{"formula": "AlB2-type BaGa2", "sg": "P6/mmm", "xc": "DFT-PBE", "net magnetic moment [μB/formula unit]": 0.00}
{"formula": "C1 N7 Ta8", "sg": "Fm-3m", "xc": "DFT-r2SCAN", "net magnetic moment [μB/formula unit]": 0.00}